| formula | symmetry | theory | result |
|---|---|---|---|
| rhombohedral BaS3Sn | No. 167 | PET-OMat-S (machine-learned potential) | cell volume V (hexagonal axes, 30 atoms) 782.2 Å³ |
| anti-Ruddlesden-Popper Ba4OSb2 | - | PET-OMat-S+D3(BJ) (machine-learned potential) | unit cell volume (14 atoms) 505.7 Å³; volume per atom 36.12 Å³ |
| tetragonal Ag2CuSe4Ta | No. 111 | r²SCAN | volume of the unit cell 219.4 Å³; number of atoms in the cell 8 |
| cubic AuInLi2 | No. 216 | LDA | volume of the conventional unit cell (16 atoms) 254.5 Å³ |
| InB2N3 | R32 | rVV10 | volume of the conventional unit cell (hexagonal axes, Z = 6) 511.9 Å³ |
| tetragonal Ir3PY | No. 107 | r²SCAN | volume of the unit cell (10 atoms) 165.7 Å³ |
| LiAlSi | P4/nmm | SevenNet-l3i5 (machine-learned potential) | volume of the unit cell (6 atoms) 107.8 Å³; volume per atom 17.97 Å³ |
| trigonal CaMg5P4 | No. 164 | HSE06 | unit cell volume 204.3 Å³; number of formula units Z 1 |
| TiTe3 | Cmcm | rev-vdW-DF2 | unit-cell volume 417.3 Å³; number of formula units Z 4; volume per atom 26.08 Å³ |
| monoclinic O6PbSb2 | No. 12 | HSE06 | volume of the unit cell (Z = 2) 274.9 Å³; volume per atom 15.27 Å³ |
| Mg3Zr2TaZn3Sn3 | P-1 | PET-MAD-S 1.6 (machine-learned potential) | unit cell volume (12 atoms) 230.4 Å³ |
| α-quartz O2Si | - | PBEsol | unit cell volume (Z = 3) 116.1 Å³ |
| tetragonal BiIn2Pt8 | No. 123 | PET-OMAD-S (machine-learned potential) | unit cell volume (Z = 1) 188.8 Å³; volume per atom 17.17 Å³ |
| tetragonal HfReW | No. 107 | r²SCAN | unit cell volume 101.8 Å³; number of atoms in the cell 6 |
| monoclinic Hg2IO | No. 15 | LDA | volume of the conventional unit cell (Z = 8) 775.7 Å³ |
| orthorhombic AlAsGaSb | No. 25 | MACE-MPA-0 (machine-learned potential) | cell volume 106.2 Å³; number of atoms in the cell 4; volume per atom 26.54 Å³ |
| orthorhombic CGeSi2 | No. 31 | GFN1-xTB (tight binding) | unit cell volume (8 atoms) 129.2 Å³; volume per atom 16.16 Å³ |
| R8 Si | No. 148 | PW91 | cell volume (hexagonal axes) 438.5 Å³; number of atoms in the cell 24; volume per atom 18.27 Å³ |
| tetragonal NiRhSi4 | No. 123 | r²SCAN | unit cell volume (6 atoms) 83.62 Å³; volume per atom 13.94 Å³ |
| CrHfN2 | P4/mmm | r²SCAN | cell volume V 42.30 Å³; number of formula units Z 1 |
| hexagonal SeZr | No. 194 | revPBE | volume of the conventional unit cell 81.38 Å³; number of atoms in the cell 4 |
| wurtzite InN | P63mc | TPSS | volume of the unit cell 63.99 Å³; number of formula units Z 2 |
| monoclinic CoRu3Si4 | No. 6 | PET-OMat-S (machine-learned potential) | volume of the unit cell (8 atoms) 105.6 Å³; volume per atom 13.20 Å³ |
| Ce2Co2AlAs | P4mm | PET-OMat-S (machine-learned potential) | unit cell volume (6 atoms) 118.0 Å³ |
| orthorhombic CaGeNRu2 | No. 63 | r²SCAN | cell volume (20 atoms) 308.6 Å³ |
| MgLi2GeSe4 | I-42m | N12 | volume of the conventional unit cell (16 atoms) 378.8 Å³ |
| monoclinic Br4Cl2MgSn2 | No. 12 | r2SCAN+rVV10 | unit cell volume (18 atoms) 546.1 Å³ |
| Fe2P-type GePd2 | - | r²SCAN | conventional cell volume 135.5 Å³; number of formula units Z 3 |
| orthorhombic GeHf2O8Sn | No. 71 | PBE | unit cell volume 287.0 Å³; number of formula units Z 2; volume per atom 11.96 Å³ |
| ScCu2InO4 | P-3m1 | PBEsol | unit cell volume 104.6 Å³; number of atoms in the cell 8; volume per atom 13.07 Å³ |
| orthorhombic Cu4Si4Tm3 | No. 71 | r²SCAN | volume of the conventional unit cell (22 atoms) 354.0 Å³ |
| hexagonal CInTiV | No. 186 | r²SCAN | unit cell volume 113.1 Å³; number of atoms in the cell 8; volume per atom 14.14 Å³ |